Simulation summary

Sm2Ga3Ge (Pmm2) by r2SCAN+rVV10 → rigidity modulus 65 GPa, Young's modulus E 156 GPa
Be1 N2 Si1 (Pmc2₁, No. 26) by DFT-r2SCAN → rigidity modulus 192 GPa, Young's modulus E 456 GPa
Ba1 Ga2 La2 O8 Pb1 (P-1, No. 2) by DFT-r2SCAN → rigidity modulus 44 GPa, Young's modulus E 114 GPa
TaMoC (P3m1) by DFT-r2SCAN → rigidity modulus 159 GPa, Young's modulus E 400 GPa, Poisson's ratio (μ) 0.26, mass density 12.2 g/cm3, bulk modulus 275 GPa, A^U 0.27
Ca5PtAg4 (P4/mmm) by DFT-r2SCAN → rigidity modulus 20.5 GPa, Young's modulus E 53.5 GPa, Poisson's ratio (μ) 0.31, mass density 5.72 g/cm3, bulk modulus 46.2 GPa, A^U 0.15
Al21 Pd8 (I4₁/a, No. 88) by DFT-r2SCAN → rigidity modulus 58.8 GPa, Young's modulus E 153 GPa, Poisson's ratio (μ) 0.30, mass density 5.23 g/cm3, bulk modulus 125 GPa, A^U 0.03
CaAcAl3O7 (P21) by DFT-r2SCAN → rigidity modulus 55.7 GPa, Young's modulus E 144 GPa, Poisson's ratio (μ) 0.29, mass density 4.72 g/cm3, bulk modulus 115 GPa, A^U 0.26
ordered HfSe₀.₅S₁.₅ (P-3m1, No. 164) by r2SCAN+rVV10 → rigidity modulus 26.3 GPa, Young's modulus E 63.9 GPa, Poisson's ratio (μ) 0.22, mass density 6.36 g/cm3, bulk modulus 28.7 GPa, A^U 5.3
Ca1 I1 S2 Sb1 (C2/m, No. 12) by r2SCAN+rVV10 → rigidity modulus 19 GPa, Young's modulus E 47 GPa
ordered PtGe₀.₅Si₀.₅ (P2₁/m, No. 11) by DFT-r2SCAN → rigidity modulus 67.9 GPa, Young's modulus E 180 GPa, Poisson's ratio (μ) 0.32, mass density 12.9 g/cm3, bulk modulus 169 GPa, A^U 0.28
ordered Cs₀.₅Rb₁.₅AgSb (Pm, No. 6) by r2SCAN+rVV10 → rigidity modulus 7.3 GPa, Young's modulus E 19.4 GPa, Poisson's ratio (μ) 0.32, mass density 4.65 g/cm3, bulk modulus 18.2 GPa, A^U 2.7
Cu1 Si1 Sr1 (P-6m2, No. 187) by DFT-r2SCAN → rigidity modulus 29.5 GPa, Young's modulus E 76.6 GPa, Poisson's ratio (μ) 0.30, mass density 4.39 g/cm3, bulk modulus 62.1 GPa, A^U 0.23
C22H18CoN2O10 (P-1) by r2SCAN+rVV10 → rigidity modulus 12.1 GPa, Young's modulus E 32.4 GPa, Poisson's ratio (μ) 0.34, mass density 1.86 g/cm3, bulk modulus 19.2 GPa, A^U 23
Co4 Fe1 Ga1 (C2/m, No. 12) by DFT-r2SCAN → rigidity modulus 86 GPa, Young's modulus E 223 GPa
Ga6 Y1 Zr2 (P6/mmm, No. 191) by DFT-r2SCAN → rigidity modulus 71.3 GPa, Young's modulus E 174 GPa, Poisson's ratio (μ) 0.22, mass density 6.85 g/cm3, bulk modulus 101 GPa, A^U 0.21
Ag2 Mg8 Rh1 (Immm, No. 71) by DFT-r2SCAN → rigidity modulus 30.3 GPa, Young's modulus E 77.6 GPa, Poisson's ratio (μ) 0.28, mass density 4.04 g/cm3, bulk modulus 58.3 GPa, A^U 1.3
NASICON-type RbSn₂(PO₄)₃ by DFT-r2SCAN → rigidity modulus 54.1 GPa, Young's modulus E 125 GPa, Poisson's ratio (μ) 0.16, mass density 4.18 g/cm3, bulk modulus 57.7 GPa, A^U 0.50; vs experiment: density 4.187 g/cm³ (NASICON type, single crystal, 298 K, X-ray density, single-crystal X-ray diffraction)
Hf10C6As5 (P-6m2) by DFT-r2SCAN → rigidity modulus 112 GPa, Young's modulus E 278 GPa
YAlO3 (Pnma) by DFT-r2SCAN → rigidity modulus 125 GPa, Young's modulus E 314 GPa, Poisson's ratio (μ) 0.25, mass density 5.35 g/cm3, bulk modulus 209 GPa, A^U 0.23; vs experiment: density 5.35 g/cm³ (orthorhombic perovskite), bulk modulus 192 GPa (GdFeO3-type perovskite, isothermal, from high-pressure compression)
B2 Ir1 V2 (Pnnm, No. 58) by DFT-r2SCAN → rigidity modulus 153 GPa, Young's modulus E 393 GPa, Poisson's ratio (μ) 0.28, mass density 10.4 g/cm3, bulk modulus 291 GPa, A^U 2.1
Cd(H2PO4)2·2H2O (P21/c) by r2SCAN+rVV10 → rigidity modulus 20.0 GPa, Young's modulus E 52.3 GPa, Poisson's ratio (μ) 0.30, mass density 2.87 g/cm3, bulk modulus 36.7 GPa, A^U 1.4; vs experiment: Cd(H2PO4)2(H2O)2 (triclinic): density 2.74 g/cm³ (288 K)
Co1 Pt2 Sc8 (C2/m, No. 12) by DFT-r2SCAN → rigidity modulus 34.0 GPa, Young's modulus E 89.7 GPa, Poisson's ratio (μ) 0.32, mass density 6.02 g/cm3, bulk modulus 81.5 GPa, A^U 0.26
BaAu4Al8Si (P4mm) by DFT-r2SCAN → rigidity modulus 49.2 GPa, Young's modulus E 126 GPa, Poisson's ratio (μ) 0.28, mass density 7.17 g/cm3, bulk modulus 96.1 GPa, A^U 0.27
Co1 Cr1 Mg1 S4 (Imma, No. 74) by DFT-r2SCAN → rigidity modulus 39 GPa, Young's modulus E 103 GPa
Mg1 Ni4 Zr1 (F-43m, No. 216) by DFT-r2SCAN → rigidity modulus 77.5 GPa, Young's modulus E 201 GPa, Poisson's ratio (μ) 0.30, mass density 7.39 g/cm3, bulk modulus 167 GPa, A^U 0.28
ordered TiGa₀.₅Al₀.₅ (P4/mmm, No. 123) by DFT-r2SCAN → rigidity modulus 80.1 GPa, Young's modulus E 198 GPa, Poisson's ratio (μ) 0.24, mass density 5.09 g/cm3, bulk modulus 125 GPa, A^U 0.68
spinel MgMn₂O₄ (I4₁/amd, No. 141) by DFT-r2SCAN → rigidity modulus 59 GPa, Young's modulus E 156 GPa
Sr3Al2P4 (C2/c) by r2SCAN+rVV10 → rigidity modulus 34 GPa, Young's modulus E 86 GPa
Hf1 Ni1 Rh1 Sn1 (F-43m, No. 216) by DFT-r2SCAN → rigidity modulus 37.8 GPa, Young's modulus E 106 GPa, Poisson's ratio (μ) 0.40, mass density 11.8 g/cm3, bulk modulus 180 GPa, A^U 2.5
CuZr2S4 (Fd-3m) by DFT-r2SCAN → rigidity modulus 33.1 GPa, Young's modulus E 88.9 GPa, Poisson's ratio (μ) 0.34, mass density 4.42 g/cm3, bulk modulus 94.6 GPa, A^U 0.02
Ag1 Cu5 Zn2 (Amm2, No. 38) by DFT-r2SCAN → rigidity modulus 42.9 GPa, Young's modulus E 117 GPa, Poisson's ratio (μ) 0.36, mass density 9.10 g/cm3, bulk modulus 139 GPa, A^U 0.42
La1 Rb1 Se2 (R-3m, No. 166) by r2SCAN+rVV10 → rigidity modulus 21.3 GPa, Young's modulus E 53.4 GPa, Poisson's ratio (μ) 0.26, mass density 4.72 g/cm3, bulk modulus 36.2 GPa, A^U 0.72